Computed values

r2SCAN+U predicts that Cl3 Mn8 O10 [#1] has a m_e* of 6.60 m_e.

r2SCAN meta-GGA gives ordered MgSe0.125Te0.875 [#25] ([010] axis strained uniaxially by +3%) a m_e* of 0.23 m_e.

r2SCAN meta-GGA predicts that Ag3 F12 Li1 Rb2 [#148] has a m_e* of 19.00 m_e.

r2SCAN meta-GGA predicts that Ge1 O3 Sr1 [#14] has a m_e* of 0.44 m_e.

r2SCAN+D3(BJ) predicts that As1 F1 Te1 [#156] has a m_e* of 0.12 m_e.

r2SCAN meta-GGA predicts that Ge2 O8 Sn1 Zr1 [#111] has a m_e* of 0.27 m_e.

r2SCAN+rVV10 predicts that Ca1 Cl6 Ir1 [#12] has a m_e* of 20.00 m_e.

SCAN+rVV10 gives Cd1 Hg2 Mg1 Te4 [#111] a m_e* of 0.04 m_e.

r2SCAN+rVV10 predicts that Cl3 F1 Po1 [#12] has a m_e* of 1.20 m_e.

HSE06+D3(BJ) gives C5H10N2Te2 [#15] (external pressure of 6 GPa) a m_e* of 0.96 m_e.

HSE06 hybrid DFT predicts that Na2 O4 U1 [#55] ([010], [100] shear strain component = +4.5%) (remark: doubtful) has a m_e* of 7.36 m_e.

r2SCAN+rVV10 gives Lu1 Rb1 S2 [#166] a m_e* of 0.50 m_e.

HSE06+D3(BJ) predicts that C8H12O4 [P-1] (at 8 GPa) has a m_e* of 2.60 m_e.

r2SCAN+rVV10 gives Tl2AgNp3S8 [Cm] a m_e* of 1.80 m_e.

r2SCAN+rVV10 gives Cl7 K1 Mg2 Rb2 [#139] a m_e* of 0.43 m_e.

r2SCAN+rVV10 gives Tl2CuSnS4 [I-4] a m_e* of 3.70 m_e.

PBEsol+SOC gives Br6 Na2 Te1 [#225] a m_e* of 0.36 m_e.

rVV10 predicts that Br3 C2 N1 [#14] (external pressure of 1.5 GPa) has a m_e* of 1.76 m_e.

r2SCAN+U predicts that Ag2MgCrF7 weberite has a m_e* of 0.64 m_e.

r2SCAN meta-GGA gives Mg1 Ni2 Sb2 Zr1 [#122] a m_e* of 0.75 m_e.

r2SCAN+rVV10 gives C6H16BrN [#4] a m_e* of 0.96 m_e.

r2SCAN+rVV10 gives As1 Ga1 Ge1 S1 [#156] a m_e* of 0.29 m_e.

r2SCAN+rVV10 gives Tl2SnF2Cl4 [C2/m] (-2% biaxial strain in the (001) plane) a m_e* of 0.76 m_e.

r2SCAN meta-GGA gives YSeF [P63/mmc] a m_e* of 0.64 m_e.